Compound, Space group, Theory, Remark, Result
Mg₃ZnTe₄, P4̄3m, AM05, -, volume of the conventional unit cell 259.0 Å³; number of formula units Z 1
Pt₂Al₃, P3̄m1, PBEsol, -, volume of the conventional unit cell (5 atoms) 79.37 Å³
CsKMgPb, P2₁/m, PBEsol, -, volume of the conventional unit cell (Z = 2) 341.9 Å³; volume per atom 42.73 Å³
ScGa₅N₆, Cm, PBEsol, -, volume of the conventional unit cell (24 atoms) 284.0 Å³; volume per atom 11.83 Å³
In₄GaAs₂Sb₃, Cm, SevenNet-0+D3(BJ) (machine-learned potential), -, volume of the conventional unit cell 618.4 Å³; number of formula units Z 2
Hf₂ZrTi₂S₁₀, C2, PBE+D3(BJ), -, volume of the conventional unit cell 607.0 Å³; number of atoms in the cell 30
Ca2LaIr2, Immm, r2SCAN, -, volume of the conventional unit cell (10 atoms) 243.3 Å³; volume per atom 24.33 Å³
BeCd₂ZnSe₄, Pmm2, PBEsol, -, volume of the conventional unit cell (8 atoms) 188.5 Å³
BaSnS₃, Pnma, r2SCAN+D3(BJ), -, volume of the conventional unit cell 488.2 Å³; number of atoms in the cell 20; volume per atom 24.41 Å³
CaSnTi₂O₆, Amm2, PET-OMAD-S (machine-learned potential), -, volume of the conventional unit cell 250.2 Å³; number of atoms in the cell 20; volume per atom 12.51 Å³
K₃H₂F, I4/mmm, HSE06, -, volume of the conventional unit cell (12 atoms) 256.0 Å³
rosiaite-type calcium metaantimonate, -, PBEsol, -, volume of the conventional unit cell 120.9 Å³; number of atoms in the cell 9; volume per atom 13.43 Å³
La₂PdAs, Cmcm, r2SCAN, -, volume of the conventional unit cell (16 atoms) 449.1 Å³
TiSiC₂, P3m1, PBE, -, volume of the conventional unit cell 141.7 Å³; number of atoms in the cell 12
TiW₂O₆, Pbcn, r2SCAN+U, -, volume of the conventional unit cell 401.8 Å³; number of atoms in the cell 36; volume per atom 11.16 Å³
Ni3PtTiSi3, Cmm2, r2SCAN, -, volume of the conventional unit cell 200.5 Å³; number of atoms in the cell 16
La₂₇BiAs₂₆, Pm3̄m, r2SCAN+rVV10, -, volume of the conventional unit cell (54 atoms) 1409 Å³; volume per atom 26.10 Å³
Hg5S4Se, I4/mmm, PET-OMAD-S (machine-learned potential), -, volume of the conventional unit cell 415.2 Å³; number of atoms in the cell 20; volume per atom 20.76 Å³
CsGeBiBr6, P312, HSE06, -, volume of the conventional unit cell 384.8 Å³; number of atoms in the cell 9; volume per atom 42.76 Å³
SrMg2V2O8, R3m, HSE06, -, volume of the conventional unit cell (hexagonal axes) 485.6 Å³; number of formula units Z 3
Zr2TlC, P63/mmc, r2SCAN, -, volume of the conventional unit cell (Z = 2) 148.4 Å³
Mo₂Sn₃Te₁₀, C2/m, MACE-MPA-0 (machine-learned potential), doubtful: it relaxed to a cell whose proportions differ from the given one's by over 8%, volume of the conventional unit cell (Z = 2) 909.6 Å³
Ti₄H₅, P4̄2m, PBE, -, volume of the conventional unit cell 81.88 Å³; number of formula units Z 1
Sc2BI2, R-3m, optB86b-vdW, -, volume of the conventional unit cell (hexagonal axes) 363.2 Å³; number of atoms in the cell 15
TiMo₂Si₆, C222, PET-OMat-S (machine-learned potential), -, volume of the conventional unit cell (Z = 2) 246.2 Å³
AgBi₂O₂Br₃, Imm2, r2SCANh, -, volume of the conventional unit cell 365.1 Å³; number of formula units Z 2
NaSnP, P6₃mc, r2SCAN, -, volume of the conventional unit cell (6 atoms) 157.9 Å³
SiGe₃, P4̄m2, PET-OMAD-S (machine-learned potential), -, volume of the conventional unit cell 87.86 Å³; number of formula units Z 1; volume per atom 21.96 Å³
Ba₂FeTeO₆, Fm3̄m, PET-OMat-S (machine-learned potential), -, volume of the conventional unit cell (40 atoms) 569.7 Å³; volume per atom 14.24 Å³
SnSi₃, R3m, GFN1-xTB (tight binding), -, "volume of the conventional unit cell (hexagonal axes, 12 atoms) 289.4 Å³"
In₂SnS, I4̄2d, N12, -, volume of the conventional unit cell (16 atoms) 494.9 Å³; volume per atom 30.93 Å³
Sc₂Ru₆B, Fm3̄m, r2SCAN, -, volume of the conventional unit cell 511.4 Å³; number of atoms in the cell 36